Simulation summary

[HSE06] (110) half-Heusler TiNiSn surface (space group F-43m, No. 216), outermost layer TiNiSn, subsurface TiNiSn, from the bulk band edges: surface electron affinity χ = 4.15 eV
[HSE06] BaCrP2O7 (space group P-1), (001) surface, ending in BaO over PO2, from the bulk band edges: surface electron affinity χ = 0.37 eV
[HISS] Pb1 S2 Sn1 (space group P2₁/c, No. 14), 2D sheet, 1 ML: surface electron affinity χ = 2.60 eV
[r²SCAN] (001) Mg1 O4 W1 surface (space group P2/c, No. 13), outermost layer O, subsurface O, from the bulk band edges: surface electron affinity χ = 4.55 eV
[HSE06] (010) monoclinic Bi₄Ti₃O₁₂ surface, outermost layer O, subsurface 3 O, from the bulk band edges: surface electron affinity χ = 3.30 eV
[r²SCAN+U] Ag2NiGaF7 (space group Imma), (001) surface, ending in 4 F over Ag2Ga2, from the bulk band edges: surface electron affinity χ = 4.31 eV
[HSE06] (010) N6 Sr1 surface (space group Fddd, No. 70), outermost layer 2 N, subsurface SrN₂, from the bulk band edges: surface electron affinity χ = 1.75 eV
[HSE06] LiSbF4 (space group P213), (210) surface, ending in F over Sb, from the bulk band edges: surface electron affinity χ = 1.07 eV
[HSE06] (100) Ag1 Cl5 K4 surface (space group I4, No. 79), 9.5 Å thin film: surface electron affinity χ = 1.62 eV
[HSE06] (101) Ba1 F1 Mn1 Sb1 surface (space group P4/nmm, No. 129), outermost layer Sb, subsurface MnF, from the bulk band edges: surface electron affinity χ = 3.18 eV
[r²SCAN] (001) Ge1 Hg2 P4 Si1 surface (space group I-4, No. 82), outermost layer a half-occupied layer of P, subsurface HgGe, from the bulk band edges: surface electron affinity χ = 4.32 eV
[GGA-PBEsol] Ni1 Rb2 Sb2, film, in (100) orientation,, thickness t ≈ 7 Å (ordered-cell indices), P substitution at the outermost Sb sites: electron affinity χ = 1.07 eV
[r²SCAN+rVV10] (101) Ag1 Al5 Se8 surface (space group P-42m, No. 111), outermost layer Se, subsurface Se and 2 Al, from the bulk band edges: surface electron affinity χ = 3.95 eV
[r²SCAN] (210) ordered In₀.₇₅Ga₀.₂₅P surface (space group P-43m, No. 215), outermost layer P, subsurface InGa, from the bulk band edges: surface electron affinity χ = 3.92 eV
[r²SCAN] (010) Bi1 O6 Sc1 Sr2 surface (space group P2₁/c, No. 14), 8.7 Å thin film: surface electron affinity χ = 4.72 eV
[HSE06] (01-12) C18 La11 Mn3 surface (space group R-3, No. 148), outermost layer LaC (out of La₂C₃), subsurface LaC, C, LaC₂ (out of La₂C₃) and C, from the bulk band edges: surface electron affinity χ = 2.00 eV